Computed values

compound & space group & case & method & remark & result & expt. \\
\hline
Ho₃Al₅O₁₂ garnet & - & - & r²SCAN & - & frequency of the most intense IR-active phonon 703 cm⁻¹; integrated intensity of the strongest infrared absorption band 2590 km/mol; IR intensity summed over all modes 14778 km/mol; highest infrared-active longitudinal optical mode frequency 860 cm⁻¹ & - \\
Cr₄SbSe₈ & R-3m & - & r²SCAN + SOC & - & MAE/V -2.27 MJ/m³; magnetocrystalline anisotropy energy -1.1 meV per magnetic atom; μ₀M_spin 0.43 T & - \\
LaY9Si8 & P21 & - & r²SCAN & - & m(La) 0.14 μ_B & - \\
LaSnO & P4/nmm & - & r²SCAN & - & cell volume per atom 23.4 Å^3/atom & - \\
RaHf(AsO₄)₂ & C2/m & - & r²SCAN shifted to the HSE06 gap & - & E_onset (direct absorption, α = 1/μm) 6.40 eV; computed energy difference ΔE (absorption onset minus band gap) 0.36 eV; E_onset (direct absorption, α = 10/μm) 7.04 eV; α at 589 nm (direct transitions only) 0.00 per μm; limiting efficiency of a 0.5-micrometre-thick solar cell based on the direct absorption spectrum 0.0 % & - \\
wurtzite BeO & - & +4.5% shear strain between [1-100] and [11-20] & r²SCAN & - & lowest zone-center optical phonon frequency (negative if imaginary) 334.0 cm⁻¹; average ε_∞ 2.951; zero-frequency electronic refractive index (directional average) 1.718 & unstrained BeO (alpha, P63mc): electronic permittivity = 3 (300 K, approximate); unstrained BeO (hexagonal, P63mc): refractive index = 1.72 (at 589 nm) \\
Li4DyTm3S8 & R-3m & - & r²SCAN & - & Dy 5d orbital occupancy per atom 1.9; Tm 5d orbital occupancy per atom 1.8; S 3p orbital occupancy per atom 4.9; mean energy of the filled sulfur 3p states measured from the valence band edge -1.84 eV & - \\
Pt₇Al & Fm-3m & - & SG4 & - & bulk modulus B_0 276 GPa & - \\
CoN₂Se₂ & C2/m & - & r²SCAN+rVV10 & - & Co 3d orbital occupancy per atom 7.7; centroid of the occupied Co 3d PDOS (E_F = 0) -1.66 eV; N 2p orbital occupancy per atom 3.0; centroid of the occupied N 2p PDOS (E_F = 0) -6.68 eV; Se 4p orbital occupancy per atom 4.2; centroid of the occupied Se 4p PDOS (E_F = 0) -3.07 eV & - \\
W₃Se₂S₄ & P3m1 & - & r²SCAN + SOC & The undoped crystal's own electrons and holes change the coefficient by 10 μV/K or more up to 10¹⁹ per cm³ at 900 K, and the second set's often at heavier doping and lower temperature too. Those values hang on the gap, and on giving electrons and holes the same relaxation time. r2SCAN usually makes a gap too narrow. HSE06 gives these bands a gap of 1.06 eV & Seebeck coefficient S_a of the undoped material at 600 K -208 μV/K; Seebeck coefficient S_a of the undoped material at 900 K -172 μV/K & - \\
Sn(100)/MgF₂(100) & - & - & r²SCAN+rVV10 with HSE06 band edges & - & Schottky barrier to the conduction band 2.17 eV & - \\
dugganite-type Pb₃Zn₃V₂TeO₁₄ & - & - & r²SCAN & - & G-modulus 23.6 GPa; elastic modulus 63.2 GPa; negative ratio of transverse to axial strain 0.34; ρ 6.30 g/cm³; bulk modulus 63.3 GPa; universal anisotropic index 0.35 & density = 6.343 g/cm³ (trigonal, X-ray density) \\
ReRh₂Pt₂ & I4/mmm & - & r²SCAN & - & ΔE_f -0.12 eV/atom & - \\
PbSn₂S₃ & P-3m1 & - & TASK & - & computed VBM–CBM gap 0.24 eV & - \\
Sr₄S₃ & R-3m & - & r²SCAN & - & total magnetic moment per atom 0.00 Bohr magnetons per atom & - \\
a-Ti₂₅.₅Al₉.₄O₆₅.₁ & - & - & r²SCAN+rVV10 & a learned potential made the glass & mass density 3.783 g/cm³; Young's modulus E 130.738 GPa; ⟨CN_cation⟩ 5.412; average distance between bonded atoms 1.914 Å; E_form -3.266 eV/atom & - \\